DFT results

[r2SCAN+rVV10] ZrSnF₆ [Cmme]: number of 4d electrons per zirconium atom in filled states = 1.5, zirconium 4d band centre (filled states only, valence band top at zero) = -5.03 eV, number of 5s electrons per tin atom in filled states = 1.8, tin 5s band centre (filled states only, valence band top at zero) = -2.61 eV, number of 5p electrons per tin atom in filled states = 0.7, tin 5p band centre (filled states only, valence band top at zero) = -4.33 eV
[r2SCAN+rVV10] Rb4GeS4 [P42/nmc]: in-plane (ab) electron effective mass = 0.44 m₀, conduction-band effective mass along c = 0.52 m₀
[r2SCAN+rVV10] Cs₃Y₂Br₉ [R3̄c]: mass-specific isochoric heat capacity at 298 K = 0.263 kJ/(kg K)
[DFT (r2SCAN)] K₂AgP₄O₁₂ [Cc]: local magnetic moment on Ag = 0.54 μB
[r2SCAN with HSE06 band edges] Ca₂SiB₂O₇ [P4̄2₁m], B antisite on the Si site (remark: further charges may be stable): zero-phonon line for electron capture in charge state 0 = 5.98 eV, Franck-Condon shift d_FC for capture of an electron by a center of charge 0 = 1.60 eV, average phonon energy ⟨ħω⟩ for electron trapping at a defect of charge 0 = 95 meV, HR factor S, lower limit (e⁻ capture, charge state 0) = 16.9, classical energy barrier to non-radiative electron capture by the defect in charge state 0 = 3.01 eV, E_em (radiative e⁻ capture, initial charge 0) = 4.39 eV
[hybrid DFT (HSE06)] Si₄GeSn₃ [Pmm2], +1.6% biaxial strain in the (010) plane: strain energy per atom = 6.333 meV per atom, average of the two in-plane principal stresses (tension taken as positive) = 2.412 GPa
[DFT (r2SCAN)] Li₂AgVO₄ [Pmn2₁], (120) surface plane: surface energy γ = 0.49 J/m2
[r2SCAN+rVV10 with HSE06 band edges] In₃SbSe₆ [P2₁/m], Se-site vacancy, site 2e at 0.64 0.25 0.06 (remark: further charges may be stable; By its imaginary polar vibration the perfect crystal would distort at 0 K, and these numbers are for the undistorted form): (0/+2) level relative to the valence band maximum = 0.55 eV, (0/+2) level's depth below the conduction band minimum = 0.59 eV
[r2SCAN+D3(BJ)] BaLaTe₂ [R3̄m]: near-Fermi-level density of states (DOS, window half-width ≈ 0.2 eV) = 0.500 states/eV per atom, ⟨v_F⟩ = 5.310 10⁵ m/s
[r2SCAN+rVV10] MnTaNb2S6 [Cmcm]: volume = 18.1 Å³/atom
[hybrid DFT (HSE06)] Bi₂S₃ (bismuth trisulfide) [C2/m], (201̄) surface plane, top layer S, then S and 2 Bi, from the bulk band edges: valence band maximum below the vacuum level = 6.24 eV
[DFT (r2SCAN)] V₄MoSn [P4/mmm]: mean imaginary part of the interband dielectric function from 800 to 2500 nm = 46
[r2SCAN+rVV10] Rb₂VAs₂ [Ibam]: energy above the hull (EAH) = 0.0 meV per atom, cohesive energy (E_coh) = 3.19 eV/atom, density = 3.86 g/cm³
[DFT (r2SCAN)] Ag2ZnSiO4 [Pc], (011) surface, ending in half a plane of Ag over ZnO, from the bulk band edges: CBM depth below vacuum = 5.32 eV
[r2SCAN+rVV10] 1L InSe contacted by 1T-TaSe₂: work per unit area to rigidly separate the interface = 0.247 J/m2, vertical separation d_z at the interface = 3.39 Å, contact work function = 4.84 eV, vacuum level change (sheet-covered minus bare surface) = -0.00484 eV
[r2SCAN with HSE06 band edges] MgTa₂O₆ (magnesium ditantalate) [Pbcn], substitutional Ce on the Mg site, in the growth that favours it most: energy of defect formation with the Fermi level at the gap centre = -0.63 eV